* Sr2ZnBiSb (Cmc21), at 600 K: r²SCAN+rVV10 size of cubic forces relative to harmonic forces in per cent for classical thermal motion 28, four-phonon share of heat-carrying phonon scattering in per cent 17, coherence contribution to lattice thermal conductivity in percent 28
* post-perovskite magnesium metagermanate, at 300 K: DFT-r2SCAN size of cubic forces relative to harmonic forces in per cent for classical thermal motion 12, four-phonon share of heat-carrying phonon scattering in per cent 23, coherence contribution to lattice thermal conductivity in percent 12
* hexagonal LaSiO$_3$F (P-62c, no. 190), at 300 K: DFT-r2SCAN size of cubic forces relative to harmonic forces in per cent for classical thermal motion 14, four-phonon share of heat-carrying phonon scattering in per cent 10, coherence contribution to lattice thermal conductivity in percent 20
* monoclinic RbLuS$_2$O$_8$ (P2/c, no. 13), at 300 K: DFT-r2SCAN size of cubic forces relative to harmonic forces in per cent for classical thermal motion 12
* orthorhombic Cr$_2$BaS$_4$ (Pmmn, no. 59), at 300 K: DFT-r2SCAN size of cubic forces relative to harmonic forces in per cent for classical thermal motion 16, four-phonon share of heat-carrying phonon scattering in per cent 4, coherence contribution to lattice thermal conductivity in percent 4
* orthorhombic Nb$_2$Sr$_3$Li$_6$O$_{11}$ (Pmma, no. 51), at 300 K: DFT-r2SCAN size of cubic forces relative to harmonic forces in per cent for classical thermal motion 18, four-phonon share of heat-carrying phonon scattering in per cent 7, coherence contribution to lattice thermal conductivity in percent 27
* monoclinic Ni$_3$Ag$_2$F$_8$ (C2/m, no. 12), at 300 K: r²SCAN+U size of cubic forces relative to harmonic forces in per cent for classical thermal motion 24, four-phonon share of heat-carrying phonon scattering in per cent 12, coherence contribution to lattice thermal conductivity in percent 16
* SrSi7P10 (P1), at 300 K: DFT-r2SCAN size of cubic forces relative to harmonic forces in per cent for classical thermal motion 15, four-phonon share of heat-carrying phonon scattering in per cent 15, coherence contribution to lattice thermal conductivity in percent 12
* tetragonal ordered Mg$_{0.5}$Hg$_{0.5}$SnAs$_2$ (I-4, no. 82), at 300 K: r²SCAN+rVV10 size of cubic forces relative to harmonic forces in per cent for classical thermal motion 19, four-phonon share of heat-carrying phonon scattering in per cent 26, coherence contribution to lattice thermal conductivity in percent 3
* Ca4SnTe5 (I4/mmm), at 300 K: r²SCAN+rVV10 size of cubic forces relative to harmonic forces in per cent for classical thermal motion 21, four-phonon share of heat-carrying phonon scattering in per cent 20, coherence contribution to lattice thermal conductivity in percent 6
* ErBO3 (C2/c), at 300 K: DFT-r2SCAN size of cubic forces relative to harmonic forces in per cent for classical thermal motion 12, four-phonon share of heat-carrying phonon scattering in per cent 7, coherence contribution to lattice thermal conductivity in percent 7
* GaOCl (Pmmn), at 300 K: r²SCAN+rVV10 size of cubic forces relative to harmonic forces in per cent for classical thermal motion 15, four-phonon share of heat-carrying phonon scattering in per cent 10, coherence contribution to lattice thermal conductivity in percent 2
* monoclinic aluminum monoselenide (C2/m, no. 12), at 600 K: r²SCAN+rVV10 size of cubic forces relative to harmonic forces in per cent for classical thermal motion 24, four-phonon share of heat-carrying phonon scattering in per cent 14, coherence contribution to lattice thermal conductivity in percent 4
* orthorhombic silver metasilicate (P2$_1$2$_1$2$_1$, no. 19), at 300 K: DFT-r2SCAN size of cubic forces relative to harmonic forces in per cent for classical thermal motion 16, four-phonon share of heat-carrying phonon scattering in per cent 13, coherence contribution to lattice thermal conductivity in percent 30
* monoclinic ZrCaK$_2$Se$_4$ (P2/m, no. 10), at 300 K: r²SCAN+rVV10 size of cubic forces relative to harmonic forces in per cent for classical thermal motion 21, four-phonon share of heat-carrying phonon scattering in per cent 11, coherence contribution to lattice thermal conductivity in percent 8
* RhTe6I3 (R-3c), at 300 K: r²SCAN+rVV10 size of cubic forces relative to harmonic forces in per cent for classical thermal motion 18, four-phonon share of heat-carrying phonon scattering in per cent 16, coherence contribution to lattice thermal conductivity in percent 11
* VF2 (P42/mnm), at 600 K: r²SCAN+U size of cubic forces relative to harmonic forces in per cent for classical thermal motion 29, four-phonon share of heat-carrying phonon scattering in per cent 22, coherence contribution to lattice thermal conductivity in percent 6
* CsB3O5 (P212121), at 300 K: DFT-r2SCAN size of cubic forces relative to harmonic forces in per cent for classical thermal motion 11
* trigonal CrBiTeO$_6$ (P-31c, no. 163), at 600 K: r²SCAN+U size of cubic forces relative to harmonic forces in per cent for classical thermal motion 19, four-phonon share of heat-carrying phonon scattering in per cent 14, coherence contribution to lattice thermal conductivity in percent 16
* half-Heusler BiRhTi, at 300 K: DFT-r2SCAN size of cubic forces relative to harmonic forces in per cent for classical thermal motion 16, four-phonon share of heat-carrying phonon scattering in per cent 9, coherence contribution to lattice thermal conductivity in percent 0.00
* NaFeF3 (Cmcm), at 300 K: r²SCAN+U size of cubic forces relative to harmonic forces in per cent for classical thermal motion 24, four-phonon share of heat-carrying phonon scattering in per cent 18, coherence contribution to lattice thermal conductivity in percent 24
* monoclinic CrCuBaTe$_3$ (P2$_1$/m, no. 11), at 300 K: r²SCAN+rVV10 size of cubic forces relative to harmonic forces in per cent for classical thermal motion 21, four-phonon share of heat-carrying phonon scattering in per cent 8, coherence contribution to lattice thermal conductivity in percent 7
* cubic Ir$_3$Ge$_7$ (Im-3m, no. 229), at 600 K: DFT-r2SCAN size of cubic forces relative to harmonic forces in per cent for classical thermal motion 23, four-phonon share of heat-carrying phonon scattering in per cent 6, coherence contribution to lattice thermal conductivity in percent 10
* rhombohedral SnIn$_3$O$_6$ (R-3, no. 148), at 300 K: DFT-r2SCAN size of cubic forces relative to harmonic forces in per cent for classical thermal motion 20, four-phonon share of heat-carrying phonon scattering in per cent 5, coherence contribution to lattice thermal conductivity in percent 10
* triclinic niobium trisulfide, at 300 K: r²SCAN+rVV10 size of cubic forces relative to harmonic forces in per cent for classical thermal motion 15, four-phonon share of heat-carrying phonon scattering in per cent 11, coherence contribution to lattice thermal conductivity in percent 1
* monoclinic tungsten(VI) oxide (P2$_1$/c, no. 14), at 600 K: DFT-r2SCAN size of cubic forces relative to harmonic forces in per cent for classical thermal motion 19, four-phonon share of heat-carrying phonon scattering in per cent 13, coherence contribution to lattice thermal conductivity in percent 18
* monoclinic AgGeTeO$_6$ (C2/c, no. 15), at 300 K: DFT-r2SCAN size of cubic forces relative to harmonic forces in per cent for classical thermal motion 13, four-phonon share of heat-carrying phonon scattering in per cent 8, coherence contribution to lattice thermal conductivity in percent 3
* monoclinic Y$_4$N$_2$S$_3$ (C2/m, no. 12), at 300 K: DFT-r2SCAN size of cubic forces relative to harmonic forces in per cent for classical thermal motion 14, four-phonon share of heat-carrying phonon scattering in per cent 6, coherence contribution to lattice thermal conductivity in percent 1
* tetragonal barium magnesium disilicate, at 300 K: DFT-r2SCAN size of cubic forces relative to harmonic forces in per cent for classical thermal motion 14, four-phonon share of heat-carrying phonon scattering in per cent 5, coherence contribution to lattice thermal conductivity in percent 11
* orthorhombic magnesium orthovanadate (Cmce, no. 64), at 600 K: DFT-r2SCAN size of cubic forces relative to harmonic forces in per cent for classical thermal motion 21, four-phonon share of heat-carrying phonon scattering in per cent 7, coherence contribution to lattice thermal conductivity in percent 18
* orthorhombic Ge$_2$ON$_2$ (Imm2, no. 44), at 600 K: DFT-r2SCAN size of cubic forces relative to harmonic forces in per cent for classical thermal motion 19, four-phonon share of heat-carrying phonon scattering in per cent 10, coherence contribution to lattice thermal conductivity in percent 1
* cubic cesium manganese fluoride, at 300 K: r²SCAN+U size of cubic forces relative to harmonic forces in per cent for classical thermal motion 28, four-phonon share of heat-carrying phonon scattering in per cent 11, coherence contribution to lattice thermal conductivity in percent 8